Simulation summary

With r2SCAN, we obtain for monoclinic Sr3CaSn4O12 in Pm, monoclinic (remark: signs depend on the cell's orientation) an ionic Pockels tensor component r62^ion of 0.23 pm/V, an ionic Pockels tensor component r11^ion of -0.14 pm/V, an ionic Pockels tensor component r42^ion of 0.13 pm/V, an ionic Pockels tensor component r21^ion of 0.13 pm/V, an ionic Pockels tensor component r51^ion of 0.10 pm/V and an ionic Pockels tensor component r13^ion of 0.09 pm/V.
With r2SCAN and r2SCAN+rVV10, we obtain for monoclinic LaInGeS4 in P2_1, monoclinic (remark: signs depend on the cell's orientation) an ionic Pockels tensor component r32^ion of -2.47 pm/V, an ionic Pockels tensor component r22^ion of 1.95 pm/V, an ionic Pockels tensor component r12^ion of -0.98 pm/V, an ionic Pockels tensor component r61^ion of 2.06 pm/V, an ionic Pockels tensor component r52^ion of 0.32 pm/V and an ionic Pockels tensor component r43^ion of 1.43 pm/V.